CuAgAu14 (Amm2) by r2SCAN => N_3d(EF) of Cu in states/(eV·Cu atom) 0.080, N_4d(EF) of Ag in states/(eV·Ag atom) 0.035, N_5d(EF) of Au in states/(eV·Au atom) 0.067
Y2SnN (R-3m) by r2SCAN => N_4d(EF) of Y in states/(eV·Y atom) 0.41, N_5s(EF) of Sn in states/(eV·Sn atom) 0.014, N_5p(EF) of Sn in states/(eV·Sn atom) 0.17, N_2p(EF) of N in states/(eV·N atom) 0.028